Q: What does PBE give for Ca₃CrN₄ in Pmn2₁?
A: The volume of the conventional unit cell is 251.8 Å³ and the number of atoms in the cell is 16.

Q: What does PET-OMAD-S (machine-learned potential) give for MgBeGe₂As₄ in I4̄?
A: The cell volume is 353.0 Å³, the number of formula units Z is 2 and the volume per atom is 22.07 Å³.

Task: estimate the r2SCAN+rVV10 result for Ca₃SiO₄Br₂ in P1̄.
Answer: unit cell volume 355.4 Å³, number of atoms in the cell 20 and volume per atom 17.77 Å³

Task: estimate the PBEsol result for Ti6PtPd in Pm-3.
Answer: cell volume V (Z = 1) 124.2 Å³

Q: What does r2SCAN give for dolomite-type CdMgC₂O₆?
A: The unit cell volume (hexagonal axes) is 308.9 Å³ and the number of formula units Z is 3.

Task: estimate the PBEsol result for SrRh₂Ga₂ in Fddd.
Answer: unit cell volume 794.8 Å³ and number of formula units Z 8

Q: What does LDA give for Mg2Zn2S3Se in P3m1?
A: The unit-cell volume (8 atoms) is 169.4 Å³.

Task: estimate the BEEF-vdW result for Hf₄TiN₄ in I4/m.
Answer: cell volume V (18 atoms) 226.3 Å³

Q: What does r2SCAN give for VNiPt₂ in I4/mmm?
A: The conventional cell volume is 108.0 Å³ and the number of formula units Z is 2.

Q: What does r2SCAN+rVV10 give for Hf₃TiS₆Se₂ in C2/m?
A: The cell volume (24 atoms) is 534.2 Å³.

Q: What does WC give for alpha-Sn in Fd-3m?
A: The unit cell volume (8 atoms) is 283.9 Å³.

Q: What does r2SCAN give for TaMnIr₂ in P4/mmm?
A: The volume of the unit cell is 59.24 Å³, the number of atoms in the cell is 4 and the volume per atom is 14.81 Å³.

Task: estimate the rVV10 result for tantalum disulphide in C2/m.
Answer: volume of the conventional unit cell (Z = 4) 241.8 Å³

Q: What does r2SCAN give for Y3CuGe3 in C2/m?
A: The conventional cell volume is 586.3 Å³ and the number of atoms in the cell is 28.

Task: estimate the r2SCAN result for Au6Sn2Bi3Sb in Amm2.
Answer: unit cell volume (24 atoms) 586.3 Å³

Q: What does r2SCAN give for thiospinel CuTi₂S₄ in Fd3̄m?
A: The unit cell volume (56 atoms) is 994.6 Å³.